First-principles data

| crystal | space group | system | method | remark | result |
|---|---|---|---|---|---|
| trigonal ordered MoSe0.5S1.5 | P3m1 | Mo vacancy, Wyckoff 1b, x = 1/3, y = 2/3, z = 0.49, at the chemical potential limit most favourable to the defect | r²SCAN+rVV10 with HSE06 band edges | - | formation energy with Fermi level at valence band top (charge +1) 4.15 eV; formation energy with Fermi level at valence band top (charge 0) 4.20 eV; formation energy with Fermi level at valence band top (charge -1) 4.77 eV; formation energy with Fermi level at valence band top (charge -2) 5.82 eV; formation energy with Fermi level at valence band top (charge -3) 7.19 eV; formation energy with Fermi level at valence band top (charge -4) 8.58 eV |
| hexagonal AgCaP | P-62m | interstitial P, at the chemical potential limit most favorable to the defect | r²SCAN with HSE06 band edges | further charges may be stable | formation energy with Fermi level at valence band top (charge 0) 2.44 eV; formation energy with Fermi level at valence band top (charge -1) 2.46 eV |
| Zn2SiO4 | I-42d | interstitial H, in the growth that favours it most | r²SCAN with HSE06 band edges | - | formation energy with Fermi level at valence band top (charge +1) -1.92 eV; formation energy with Fermi level at valence band top (charge -1) 6.17 eV |
| InGa7As8 | F-43m | interstitial As, in the growth that favours it most | r²SCAN with HSE06 band edges | - | formation energy with Fermi level at valence band top (charge +1) 2.55 eV; formation energy with Fermi level at valence band top (charge 0) 3.31 eV; formation energy with Fermi level at valence band top (charge -1) 4.18 eV |
| chalcopyrite CdSnP2 | I-42d | interstitial P, in the growth that favours it most | r²SCAN+rVV10 with HSE06 band edges | - | formation energy with Fermi level at valence band top (charge +3) 2.23 eV; formation energy with Fermi level at valence band top (charge +2) 1.87 eV; formation energy with Fermi level at valence band top (charge +1) 1.74 eV; formation energy with Fermi level at valence band top (charge 0) 2.65 eV; formation energy with Fermi level at valence band top (charge -1) 3.78 eV |
| tetragonal CdSiSb2 | I-42d | Sb antisite on the Cd site, at the chemical potential limit most favorable to the defect | r²SCAN+rVV10 with HSE06 band edges | further charges may be stable | formation energy with Fermi level at valence band top (charge +2) 1.20 eV; formation energy with Fermi level at valence band top (charge +1) 1.24 eV; formation energy with Fermi level at valence band top (charge 0) 1.93 eV; formation energy with Fermi level at valence band top (charge -1) 2.43 eV; formation energy with Fermi level at valence band top (charge -2) 3.62 eV; formation energy with Fermi level at valence band top (charge -3) 4.70 eV |
| cubic BeZn3Se4 | P-43m | Al atom occupying a Zn lattice site, at the chemical potential limit most favorable to the defect | r²SCAN with HSE06 band edges | further charges may be stable | formation energy with Fermi level at valence band top (charge +1) -1.55 eV; formation energy with Fermi level at valence band top (charge -1) 4.36 eV; formation energy with Fermi level at valence band top (charge -2) 8.09 eV |
| Ruddlesden–Popper Ti2Nd2O5S2 | - | Al atom occupying a Ti lattice site, at the chemical potential limit most favorable to the defect | r²SCAN with HSE06 band edges | - | formation energy with Fermi level at valence band top (charge 0) 1.54 eV; formation energy with Fermi level at valence band top (charge -1) 1.54 eV |
| AlVO4 | I-4 | O vacancy, in the growth that favours it most | r²SCAN with HSE06 band edges | further charges may be stable | formation energy with Fermi level at valence band top (charge +2) 0.94 eV; formation energy with Fermi level at valence band top (charge +1) 1.25 eV; formation energy with Fermi level at valence band top (charge 0) 4.06 eV; formation energy with Fermi level at valence band top (charge -1) 9.26 eV |
| gallium(III) antimonide-I | - | interstitial Co atom, at the chemical potential limit most favorable to the defect | r²SCAN+rVV10 with HSE06 band edges | further charges may be stable | formation energy with Fermi level at valence band top (charge +1) 1.89 eV; formation energy with Fermi level at valence band top (charge -1) 3.78 eV |
| monoclinic CdCu2GeTeS3 | Cm | Pm atom occupying a Cd lattice site, at the chemical potential limit most favorable to the defect | r²SCAN with HSE06 band edges | - | formation energy with Fermi level at valence band top (charge +1) 0.71 eV; formation energy with Fermi level at valence band top (charge 0) 1.90 eV; formation energy with Fermi level at valence band top (charge -1) 3.27 eV |
| orthorhombic Sn2MgO5 | Cmcm | Sb atom occupying a Sn lattice site, at the chemical potential limit most favorable to the defect | r²SCAN with HSE06 band edges | further charges may be stable | formation energy with Fermi level at valence band top (charge +1) -2.81 eV; formation energy with Fermi level at valence band top (charge -1) 4.77 eV |
| tetragonal CuBO2 | I-42d | Cu vacancy, at the chemical potential limit most favorable to the defect | r²SCAN with HSE06 band edges | further charges may be stable; Its formation energy is below zero at every Fermi level, so either the crystal takes up this defect in bulk, or a competing phase that would limit it isn't listed | formation energy with Fermi level at valence band top (charge 0) -1.13 eV; formation energy with Fermi level at valence band top (charge -1) -0.02 eV |
| monoclinic Li2HPO3·H2O | P2_1/c | Mg atom occupying a Li lattice site, Wyckoff position 4e at (0.19, 0.68, 0.61), chemical potentials fixed by the host's decomposition products | r²SCAN+rVV10 with HSE06 band edges | - | formation energy with Fermi level at valence band top (charge +1) -2.82 eV; formation energy with Fermi level at valence band top (charge -1) 7.28 eV |
| tetragonal ordered Hf0.75Ti0.25O2 | I-42m | interstitial O, at the chemical potential limit most favorable to the defect | r²SCAN with HSE06 band edges | - | formation energy with Fermi level at valence band top (charge +3) -0.10 eV; formation energy with Fermi level at valence band top (charge +1) 2.06 eV; formation energy with Fermi level at valence band top (charge 0) 2.94 eV; formation energy with Fermi level at valence band top (charge -1) 5.51 eV; formation energy with Fermi level at valence band top (charge -2) 7.72 eV |
| trigonal Mg2CaAs2 | P-3m1 | Mg antisite on the Ca site, at the chemical potential limit most favorable to the defect | r²SCAN with HSE06 band edges | - | formation energy with Fermi level at valence band top (charge 0) 0.35 eV |